First-principles data

r2SCAN with spin–orbit coupling gives mobile electrons in Y(NO₃)₃ (P2₁/c) a thermoelectric power at 300 K and a carrier density of 1e+18 cm⁻³ of -632 μV K⁻¹, a thermoelectric power at 300 K and a carrier density of 1e+19 cm⁻³ of -434 μV K⁻¹, a thermoelectric power at 300 K and a carrier density of 1e+20 cm⁻³ of -237 μV K⁻¹ and a thermoelectric power at 300 K and a carrier density of 1e+21 cm⁻³ of -60 μV K⁻¹.

r2SCAN with spin–orbit coupling predicts that p-type transport in Rb₃AlO₃ (C2/m) (remark: The holes are so heavy that they may hop rather than move in bands, which the calculation assumes) has a thermoelectric power at 300 K and a carrier density of 1e+18 cm⁻³ of 763 μV K⁻¹, a thermoelectric power at 300 K and a carrier density of 1e+19 cm⁻³ of 564 μV K⁻¹, a thermoelectric power at 300 K and a carrier density of 1e+20 cm⁻³ of 368 μV K⁻¹ and a thermoelectric power at 300 K and a carrier density of 1e+21 cm⁻³ of 185 μV K⁻¹.

HSE06 with spin–orbit coupling gives mobile electrons in Cs₇Au₅O₂ (Immm) a thermoelectric power at 300 K and a carrier density of 1e+18 cm⁻³ of -426 μV K⁻¹, a thermoelectric power at 300 K and a carrier density of 1e+19 cm⁻³ of -244 μV K⁻¹, a thermoelectric power at 300 K and a carrier density of 1e+20 cm⁻³ of -111 μV K⁻¹ and a thermoelectric power at 300 K and a carrier density of 1e+21 cm⁻³ of -27 μV K⁻¹.

r2SCAN with spin–orbit coupling gives mobile electrons in NaHgCl₃ (Pnma) a thermoelectric power at 300 K and a carrier density of 1e+18 cm⁻³ of -425 μV K⁻¹, a thermoelectric power at 300 K and a carrier density of 1e+19 cm⁻³ of -234 μV K⁻¹ and a thermoelectric power at 300 K and a carrier density of 1e+20 cm⁻³ of -83 μV K⁻¹.

HSE06 gives p-type transport in HoPdBi (F-43m) a thermoelectric power at 300 K and a carrier density of 1e+18 cm⁻³ of 376 μV K⁻¹, a thermoelectric power at 300 K and a carrier density of 1e+19 cm⁻³ of 204 μV K⁻¹ and a thermoelectric power at 300 K and a carrier density of 1e+20 cm⁻³ of 65 μV K⁻¹.

r2SCAN with spin–orbit coupling gives mobile electrons in tetragonal YOF a thermoelectric power at 300 K and a carrier density of 1e+18 cm⁻³ of -419 μV K⁻¹, a thermoelectric power at 300 K and a carrier density of 1e+19 cm⁻³ of -228 μV K⁻¹ and a thermoelectric power at 300 K and a carrier density of 1e+20 cm⁻³ of -76 μV K⁻¹.

r2SCAN with spin–orbit coupling gives mobile electrons in AgCu₂NbSe₄ (P-42m) a thermoelectric power at 300 K and a carrier density of 1e+18 cm⁻³ of -514 μV K⁻¹, a thermoelectric power at 300 K and a carrier density of 1e+19 cm⁻³ of -318 μV K⁻¹, a thermoelectric power at 300 K and a carrier density of 1e+20 cm⁻³ of -145 μV K⁻¹ and a thermoelectric power at 300 K and a carrier density of 1e+21 cm⁻³ of -70 μV K⁻¹.

HSE06 with spin–orbit coupling gives mobile electrons in RbBe₂P₃O₁₀ (C2/c) a thermoelectric power at 300 K and a carrier density of 1e+18 cm⁻³ of -414 μV K⁻¹, a thermoelectric power at 300 K and a carrier density of 1e+19 cm⁻³ of -222 μV K⁻¹ and a thermoelectric power at 300 K and a carrier density of 1e+20 cm⁻³ of -73 μV K⁻¹.

HSE06 with spin–orbit coupling predicts that mobile electrons in Ga₂Te₃ (Cc) has a thermoelectric power at 300 K and a carrier density of 1e+18 cm⁻³ of -456 μV K⁻¹, a thermoelectric power at 300 K and a carrier density of 1e+19 cm⁻³ of -265 μV K⁻¹, a thermoelectric power at 300 K and a carrier density of 1e+20 cm⁻³ of -112 μV K⁻¹ and a thermoelectric power at 300 K and a carrier density of 1e+21 cm⁻³ of -48 μV K⁻¹.

r2SCAN with spin–orbit coupling gives mobile electrons in LaBiO₄ (I4₁/a) a thermoelectric power at 300 K and a carrier density of 1e+18 cm⁻³ of -403 μV K⁻¹, a thermoelectric power at 300 K and a carrier density of 1e+19 cm⁻³ of -213 μV K⁻¹, a thermoelectric power at 300 K and a carrier density of 1e+20 cm⁻³ of -71 μV K⁻¹ and a thermoelectric power at 300 K and a carrier density of 1e+21 cm⁻³ of -18 μV K⁻¹.

r2SCAN with spin–orbit coupling gives p-type transport in Ga₂S₃ (R-3m) (remark: The undoped crystal's own electrons and holes change the coefficient by 10 μV/K or more up to 10¹⁹ per cm³ at 600 K and up to 10²⁰ at 900 K, and the second set's often at heavier doping and lower temperature too. Those values, of which some even have their sign reversed, hang on the gap, and on giving electrons and holes the same relaxation time. r2SCAN usually makes a gap too narrow) a thermoelectric power at 300 K and a carrier density of 1e+18 cm⁻³ of 662 μV K⁻¹, a thermoelectric power at 300 K and a carrier density of 1e+19 cm⁻³ of 464 μV K⁻¹, a thermoelectric power at 300 K and a carrier density of 1e+20 cm⁻³ of 266 μV K⁻¹ and a thermoelectric power at 300 K and a carrier density of 1e+21 cm⁻³ of 88 μV K⁻¹.

r2SCAN with spin–orbit coupling gives mobile electrons in Sr₃Ag₂Sc₂O₅S₂ (I4/mmm) a thermoelectric power at 300 K and a carrier density of 1e+18 cm⁻³ of -416 μV K⁻¹, a thermoelectric power at 300 K and a carrier density of 1e+19 cm⁻³ of -226 μV K⁻¹ and a thermoelectric power at 300 K and a carrier density of 1e+20 cm⁻³ of -80 μV K⁻¹.

HSE06 with spin–orbit coupling gives p-type transport in columbite-type ZnV₂O₆ a thermoelectric power at 300 K and a carrier density of 1e+18 cm⁻³ of 720 μV K⁻¹, a thermoelectric power at 300 K and a carrier density of 1e+19 cm⁻³ of 522 μV K⁻¹, a thermoelectric power at 300 K and a carrier density of 1e+20 cm⁻³ of 327 μV K⁻¹ and a thermoelectric power at 300 K and a carrier density of 1e+21 cm⁻³ of 157 μV K⁻¹.

r2SCAN with spin–orbit coupling gives mobile electrons in bixbyite Sc₂O₃ a thermoelectric power at 300 K and a carrier density of 1e+18 cm⁻³ of -510 μV K⁻¹, a thermoelectric power at 300 K and a carrier density of 1e+19 cm⁻³ of -314 μV K⁻¹, a thermoelectric power at 300 K and a carrier density of 1e+20 cm⁻³ of -136 μV K⁻¹ and a thermoelectric power at 300 K and a carrier density of 1e+21 cm⁻³ of -37 μV K⁻¹.

r2SCAN with spin–orbit coupling predicts that p-type transport in Cs₃CdCl₅ (I4/mcm) (remark: The holes are so heavy that they may hop rather than move in bands, which the calculation assumes) has a thermoelectric power at 300 K and a carrier density of 1e+18 cm⁻³ of 762 μV K⁻¹, a thermoelectric power at 300 K and a carrier density of 1e+19 cm⁻³ of 564 μV K⁻¹, a thermoelectric power at 300 K and a carrier density of 1e+20 cm⁻³ of 365 μV K⁻¹ and a thermoelectric power at 300 K and a carrier density of 1e+21 cm⁻³ of 159 μV K⁻¹.

HSE06 with spin–orbit coupling predicts that mobile electrons in Sc₆TeO₁₂ (R-3) has a thermoelectric power at 300 K and a carrier density of 1e+18 cm⁻³ of -577 μV K⁻¹, a thermoelectric power at 300 K and a carrier density of 1e+19 cm⁻³ of -380 μV K⁻¹, a thermoelectric power at 300 K and a carrier density of 1e+20 cm⁻³ of -195 μV K⁻¹ and a thermoelectric power at 300 K and a carrier density of 1e+21 cm⁻³ of -65 μV K⁻¹.

r2SCAN with spin–orbit coupling gives mobile electrons in Sc₂Pt₃Si₂ (Pbam) (remark: The undoped crystal's own electrons and holes change the coefficient by 10 μV/K or more up to 10²¹ per cm³ at 300 K, up to 10²¹ at 600 K and up to 10²¹ at 900 K, and the second set's often at heavier doping and lower temperature too. Those values, of which some even have their sign reversed, hang on the overlap, and on giving electrons and holes the same relaxation time. HSE06 gives these bands no gap) a thermoelectric power at 300 K and a carrier density of 1e+18 cm⁻³ of 10 μV K⁻¹, a thermoelectric power at 300 K and a carrier density of 1e+19 cm⁻³ of 10 μV K⁻¹, a thermoelectric power at 300 K and a carrier density of 1e+20 cm⁻³ of 10 μV K⁻¹ and a thermoelectric power at 300 K and a carrier density of 1e+21 cm⁻³ of 2 μV K⁻¹.

r2SCAN with spin–orbit coupling gives mobile electrons in Li₂O₂ (C2/m) a thermoelectric power at 300 K and a carrier density of 1e+18 cm⁻³ of -576 μV K⁻¹, a thermoelectric power at 300 K and a carrier density of 1e+19 cm⁻³ of -379 μV K⁻¹, a thermoelectric power at 300 K and a carrier density of 1e+20 cm⁻³ of -189 μV K⁻¹ and a thermoelectric power at 300 K and a carrier density of 1e+21 cm⁻³ of -52 μV K⁻¹.

HSE06 with spin–orbit coupling gives mobile electrons in BaZnO₂ (P3₁21) a thermoelectric power at 300 K and a carrier density of 1e+18 cm⁻³ of -372 μV K⁻¹, a thermoelectric power at 300 K and a carrier density of 1e+19 cm⁻³ of -184 μV K⁻¹ and a thermoelectric power at 300 K and a carrier density of 1e+20 cm⁻³ of -54 μV K⁻¹.

HSE06 with spin–orbit coupling predicts that mobile electrons in Bi₂MoO₆ (Cmce) has a thermoelectric power at 300 K and a carrier density of 1e+18 cm⁻³ of -462 μV K⁻¹, a thermoelectric power at 300 K and a carrier density of 1e+19 cm⁻³ of -264 μV K⁻¹ and a thermoelectric power at 300 K and a carrier density of 1e+20 cm⁻³ of -79 μV K⁻¹.

r2SCAN with spin–orbit coupling gives p-type transport in CaGa₂SnO₆ (R-3) a thermoelectric power at 300 K and a carrier density of 1e+18 cm⁻³ of 831 μV K⁻¹, a thermoelectric power at 300 K and a carrier density of 1e+19 cm⁻³ of 633 μV K⁻¹, a thermoelectric power at 300 K and a carrier density of 1e+20 cm⁻³ of 435 μV K⁻¹ and a thermoelectric power at 300 K and a carrier density of 1e+21 cm⁻³ of 240 μV K⁻¹.

HSE06 with spin–orbit coupling predicts that holes in BaLaMgSbO6 (F-43m) has a thermoelectric power at 300 K and a carrier density of 1e+18 cm⁻³ of 723 μV K⁻¹, a thermoelectric power at 300 K and a carrier density of 1e+19 cm⁻³ of 525 μV K⁻¹, a thermoelectric power at 300 K and a carrier density of 1e+20 cm⁻³ of 329 μV K⁻¹ and a thermoelectric power at 300 K and a carrier density of 1e+21 cm⁻³ of 147 μV K⁻¹.

HSE06 with spin–orbit coupling gives mobile electrons in ferrielectric CuInP₂S₆ a thermoelectric power at 300 K and a carrier density of 1e+18 cm⁻³ of -369 μV K⁻¹, a thermoelectric power at 300 K and a carrier density of 1e+19 cm⁻³ of -182 μV K⁻¹, a thermoelectric power at 300 K and a carrier density of 1e+20 cm⁻³ of -56 μV K⁻¹ and a thermoelectric power at 300 K and a carrier density of 1e+21 cm⁻³ of -34 μV K⁻¹.

r2SCAN with spin–orbit coupling predicts that electrons in β-Li3TaO4 (C2/c) has a thermoelectric power at 300 K and a carrier density of 1e+18 cm⁻³ of -635 μV K⁻¹, a thermoelectric power at 300 K and a carrier density of 1e+19 cm⁻³ of -438 μV K⁻¹, a thermoelectric power at 300 K and a carrier density of 1e+20 cm⁻³ of -254 μV K⁻¹ and a thermoelectric power at 300 K and a carrier density of 1e+21 cm⁻³ of -120 μV K⁻¹.

r2SCAN+U with spin–orbit coupling predicts that mobile electrons in 2H-BaNiO₃ has a thermoelectric power at 300 K and a carrier density of 1e+18 cm⁻³ of -731 μV K⁻¹, a thermoelectric power at 300 K and a carrier density of 1e+19 cm⁻³ of -532 μV K⁻¹, a thermoelectric power at 300 K and a carrier density of 1e+20 cm⁻³ of -337 μV K⁻¹ and a thermoelectric power at 300 K and a carrier density of 1e+21 cm⁻³ of -157 μV K⁻¹.

HSE06 with spin–orbit coupling predicts that holes in BaZnGe (P63/mmc) has a thermoelectric power at 300 K and a carrier density of 1e+18 cm⁻³ of -2 μV K⁻¹, a thermoelectric power at 300 K and a carrier density of 1e+19 cm⁻³ of -2 μV K⁻¹ and a thermoelectric power at 300 K and a carrier density of 1e+21 cm⁻³ of 12 μV K⁻¹.

r2SCAN with spin–orbit coupling predicts that mobile electrons in Ca₃Al₂Ge₂ (Immm) (remark: The undoped crystal's own electrons and holes change the coefficient by 10 μV/K or more up to 10²¹ per cm³ at 300 K, up to 10²¹ at 600 K and up to 10²¹ at 900 K, and the second set's often at heavier doping and lower temperature too. Those values, of which some even have their sign reversed, hang on the overlap, and on giving electrons and holes the same relaxation time. r2SCAN can close a real gap. HSE06 gives these bands no gap) has a thermoelectric power at 300 K and a carrier density of 1e+18 cm⁻³ of 0 μV K⁻¹, a thermoelectric power at 300 K and a carrier density of 1e+19 cm⁻³ of 0 μV K⁻¹ and a thermoelectric power at 300 K and a carrier density of 1e+20 cm⁻³ of 0 μV K⁻¹.

r2SCAN with spin–orbit coupling gives mobile electrons in YCu₂ScO₄ (P-3m1) a thermoelectric power at 300 K and a carrier density of 1e+18 cm⁻³ of -602 μV K⁻¹, a thermoelectric power at 300 K and a carrier density of 1e+19 cm⁻³ of -404 μV K⁻¹, a thermoelectric power at 300 K and a carrier density of 1e+20 cm⁻³ of -214 μV K⁻¹ and a thermoelectric power at 300 K and a carrier density of 1e+21 cm⁻³ of -69 μV K⁻¹.

HSE06 with spin–orbit coupling gives p-type transport in Ag₃Rh(PO₄)₂ (C2/m) a thermoelectric power at 300 K and a carrier density of 1e+18 cm⁻³ of 658 μV K⁻¹, a thermoelectric power at 300 K and a carrier density of 1e+19 cm⁻³ of 460 μV K⁻¹, a thermoelectric power at 300 K and a carrier density of 1e+20 cm⁻³ of 265 μV K⁻¹ and a thermoelectric power at 300 K and a carrier density of 1e+21 cm⁻³ of 102 μV K⁻¹.

HSE06 with spin–orbit coupling predicts that mobile electrons in ordered MgTe₀.₂₅Se₀.₇₅ (R3m) has a thermoelectric power at 300 K and a carrier density of 1e+18 cm⁻³ of -293 μV K⁻¹, a thermoelectric power at 300 K and a carrier density of 1e+19 cm⁻³ of -121 μV K⁻¹ and a thermoelectric power at 300 K and a carrier density of 1e+20 cm⁻³ of -31 μV K⁻¹.

HSE06 with spin–orbit coupling predicts that mobile electrons in beta-SeO₂ (Pmc2₁) has a thermoelectric power at 300 K and a carrier density of 1e+18 cm⁻³ of -618 μV K⁻¹, a thermoelectric power at 300 K and a carrier density of 1e+19 cm⁻³ of -421 μV K⁻¹, a thermoelectric power at 300 K and a carrier density of 1e+20 cm⁻³ of -228 μV K⁻¹ and a thermoelectric power at 300 K and a carrier density of 1e+21 cm⁻³ of -72 μV K⁻¹.

r2SCAN with spin–orbit coupling predicts that mobile electrons in NaSnP (P6₃mc) (remark: The undoped crystal's own electrons and holes change the coefficient by 10 μV/K or more up to 10¹⁸ per cm³ at 900 K, and the second set's often at heavier doping and lower temperature too. Those values hang on the gap, and on giving electrons and holes the same relaxation time. r2SCAN usually makes a gap too narrow. HSE06 gives these bands a gap of 1.04 eV) has a thermoelectric power at 300 K and a carrier density of 1e+18 cm⁻³ of -481 μV K⁻¹, a thermoelectric power at 300 K and a carrier density of 1e+19 cm⁻³ of -289 μV K⁻¹, a thermoelectric power at 300 K and a carrier density of 1e+20 cm⁻³ of -128 μV K⁻¹ and a thermoelectric power at 300 K and a carrier density of 1e+21 cm⁻³ of -34 μV K⁻¹.